First-principles data

crystal; space group; theory; remark; formation energy from the elements [eV/atom]
Sr3Pt2Ga3; Cmcm; r2SCAN; -; -0.79
ordered Cd0.8Hg0.2Se; I-4; LDA; doubtful: it includes the strain energy of another functional's geometry; -0.46
Ga4SSe3Te2; R3m; vdW-DF-cx; doubtful: it includes the strain energy of another functional's geometry; -0.40
Cs3Na3MnCl8; R-3m; r2SCAN+U+rVV10; -; -2.03
CaCrH5; Pnma; r2SCAN; -; -0.35
Ba2Zn7Ge; P-4m2; PBEsol; -; -0.21
MnPd2Sn; Fm-3m; HSE06; doubtful: it includes the strain energy of another functional's geometry; -0.75
FePdNi; I4mm; r2SCAN+rVV10; doubtful: it includes the strain energy of another functional's geometry; -0.07
HfNi2As2; P-3m1; PET-OMat-S (machine-learned potential); -; -0.55
Zr2NbVO8F2; Cm; PBEsol; -; -3.05
BaIrIn2; Cmcm; r2SCAN; -; -0.50
Cs2PdTe2; Pbam; MACE-MPA-0 (machine-learned potential); -; -0.84